{"compound": "Ba3O9Sc2Zr", "space_group": "P-3m1, No. 164", "system": "(11-20) plane strained biaxially by +4.5%, remaining dimensions unchanged", "method": "MACE-MPA-0 (machine-learned potential)", "lowest ω_opt(Γ) (< 0 if imaginary) [cm^-1]": 48.06}
{"compound": "CaCuO8W2", "space_group": "P-1, No. 2", "method": "r2SCAN", "electron band mass [mₑ]": 6.30}
{"compound": "NaCoIO6", "space_group": "P312", "method": "r2SCAN", "distance to the convex hull [meV/atom]": 16, "atomization energy per atom [eV per atom]": 3.57, "mass density [g/cm3]": 4.60, "spin-orbit-corrected formation energy per atom [eV per atom]": -0.883}
{"compound": "Sr3Ga2TaO9", "space_group": "P-3m1", "method": "r2SCAN", "average volume per atom [Å³ per atom]": 12.2}